Simulation summary

La2NiGa8 (P4/mmm) by r2SCAN → calculated band gap E$_g$ 0.00 eV
Au$_2$La$_3$Si$_3$ (Cmcm) by r2SCAN → calculated band gap E$_g$ 0.00 eV